First-principles data

Ta2Co (I4/mcm) by HSE06 → cell volume V (12 atoms) 182.8 Å³, volume per atom 15.23 Å³
SiS₂ (Fdd2) by PBE → cell volume V 1928 Å³, number of atoms in the cell 72
MnFePt₆ (P4/mmm) by PBE → cell volume V (8 atoms) 120.3 Å³
Co₅Al₄Ge (P4/mmm) by r2SCAN → cell volume V 115.0 Å³, number of formula units Z 1
CsCl-type LaIn (Pm-3m) by r2SCAN → cell volume V 62.03 Å³, number of formula units Z 1
MgZnO2 (P-4m2) by PBEsol → cell volume V (8 atoms) 94.75 Å³
MgTi2P2Cl2 (Cm) by PET-OMat-S (machine-learned potential) → cell volume V (14 atoms) 275.5 Å³
C₂₀H₁₈N₂O₈ (P1̄) by r2SCAN+rVV10 → cell volume V 429.6 Å³, number of formula units Z 1
Ba₃Mg₆Pt₃AgAu₂ (Fmm2) by HSE06 → cell volume V (Z = 4) 1468 Å³
MgCd2Zn5S8 (P3m1) by SevenNet-0 (machine-learned potential) → cell volume V 352.2 Å³, number of atoms in the cell 16, volume per atom 22.01 Å³
PtGeS (Pca2₁) by HSE06 → cell volume V 202.6 Å³, number of atoms in the cell 12, volume per atom 16.88 Å³
La₃Y₂Sb₃As (P6₃/mcm) by r2SCAN → cell volume V (18 atoms) 533.5 Å³
NaFeCl14 (P1) by r2SCAN+rVV10 → cell volume V (16 atoms) 411.8 Å³
2H-WSSe (P63mc) by PET-MAD-S 1.6+D3(BJ) (machine-learned potential) → cell volume V (Z = 2) 115.4 Å³
CuZr₄S₈ (P3m1) by r2SCAN → cell volume V (Z = 1) 281.7 Å³
Sr₂FeTcO₆ (I4/m) by r2SCAN+U → cell volume V 242.6 Å³, number of formula units Z 2, volume per atom 12.13 Å³
β-MnS (F-43m) by r2SCAN+rVV10 → cell volume V 168.1 Å³, number of atoms in the cell 8
VMoN2 (Pmm2) by MACE-MPA-0 (machine-learned potential) → cell volume V (4 atoms) 37.54 Å³, volume per atom 9.385 Å³
TiCoP (Pnma) by r2SCAN → cell volume V 143.9 Å³, number of atoms in the cell 12
AlIn5N6 (P31m) by MACE-MPA-0 (machine-learned potential) → cell volume V (Z = 1) 180.7 Å³, volume per atom 15.05 Å³
ordered AlTeCl₀.₅Br₀.₅ (Cm) by rVV10 → cell volume V 386.0 Å³, number of atoms in the cell 12, volume per atom 32.17 Å³
AuNiF₃ (R3̄) by PBE+U → cell volume V (hexagonal axes) 423.9 Å³, number of formula units Z 6
As₂O₂Se (I4/mmm) by MACE-MPA-0 (machine-learned potential) → cell volume V 148.0 Å³, number of atoms in the cell 10
TaSiC₂ (P4̄m2) by MACE-MPA-0 (machine-learned potential) → cell volume V (Z = 1) 48.44 Å³
HfSe (P4/nmm) by rVV10 → cell volume V (Z = 2) 83.04 Å³
SrGeBr (R3̄m) by PBEsol (remark: doubtful: it relaxed to a cell whose proportions differ from the given one's by over 8%) → cell volume V (hexagonal axes) 597.2 Å³, number of formula units Z 6
Nb8AgPd3 (C2/m) by r2SCAN → cell volume V 406.9 Å³, number of atoms in the cell 24
W₃Al (P4/mmm) by r2SCAN → cell volume V (4 atoms) 62.45 Å³, volume per atom 15.61 Å³
Ti2ZnO (Cmcm) by SevenNet-l3i5 (machine-learned potential) → cell volume V 209.2 Å³, number of formula units Z 4
Ni₂SnSb (Amm2) by PBEsol → cell volume V 128.8 Å³, number of atoms in the cell 8
CdIn₂TeSSe₂ (P1) by r2SCAN+D3(BJ) → cell volume V (Z = 1) 207.2 Å³
CrSi (P213) by AM05 → cell volume V 93.68 Å³, number of formula units Z 4